Computed values

According to HSE06+D3, rhombohedral KCuBe₂As₂ (R3̄m) has a magnetic moment per atom of 0.00 μB/atom.